First-principles data

wulfenite (lead molybdate) / rVV10 / ΔH_f: -2.02 eV atom⁻¹ [measured: formation enthalpy -249.9 kcal/mol (298 K)]
Mg2CuZn2 (Cmc21) / r2SCAN / ΔH_f: -0.11 eV atom⁻¹
TaNbAu (P4/nmm) / PBEsol / ΔH_f: -0.14 eV atom⁻¹
Ac₂HgO₄ (C2/m) / r2SCAN / ΔH_f: -2.78 eV atom⁻¹
ZnIn2SeS3 (Cm) / LDA / ΔH_f: -0.71 eV atom⁻¹
VCrPt₆ (P4/mmm) / BEEF-vdW / ΔH_f: -0.34 eV atom⁻¹
dysprosium(III) sulfide (Pnma) / LDA / ΔH_f: -2.21 eV atom⁻¹
H₁₂B₃P₂N (Amm2) / r2SCAN+rVV10 / ΔH_f: -0.24 eV atom⁻¹
Na₂LiO₃ (Cm) / r2SCAN+D3(BJ)-ATM (remark: doubtful: it includes the strain energy of another functional's geometry) / ΔH_f: -1.27 eV atom⁻¹
HgPb₃S₄ (P4̄3m) / LDA / ΔH_f: -0.34 eV atom⁻¹
SrCuMnS₃ (P2₁/m) / r2SCAN / ΔH_f: -1.23 eV atom⁻¹
Ca5In3 (P-62m) / r2SCAN / ΔH_f: -0.47 eV atom⁻¹
ZrNbSn (I4/mmm) / MS0 / ΔH_f: -0.52 eV atom⁻¹
KPu₄S₈ (C2/m) / r2SCAN+rVV10 / ΔH_f: -1.77 eV atom⁻¹
WAlSe₄ (C2/m) / HSE06 / ΔH_f: -0.49 eV atom⁻¹
YZnBC (P4/nmm) / r2SCAN / ΔH_f: -0.42 eV atom⁻¹
PdCu₂Ag (P4/mmm) / r2SCAN / ΔH_f: -0.03 eV atom⁻¹
Be₃Mn₄Ge₃O₁₂Se (P4̄3n) / r2SCAN+U / ΔH_f: -2.19 eV atom⁻¹
Na2Sc2PaS6 (C2/m) / r2SCAN / ΔH_f: -1.96 eV atom⁻¹
NaYTe₄O₁₀ (P4₂/nbc) / r2SCAN0 / ΔH_f: -1.66 eV atom⁻¹
LiTaRuSi (F4̄3m) / RPA@r2SCAN / ΔH_f: -0.49 eV atom⁻¹
Nb₅Mn₃ (P4/mmm) / r2SCAN / ΔH_f: 0.06 eV atom⁻¹
GaAlNP (P4̄m2) / PET-OMat-S (machine-learned potential) / ΔH_f: -0.51 eV atom⁻¹
sodium trititanate (P2₁/m) / LDA / ΔH_f: -3.07 eV atom⁻¹ [measured: formation enthalpy -3489.5 kJ/mol (298 K)]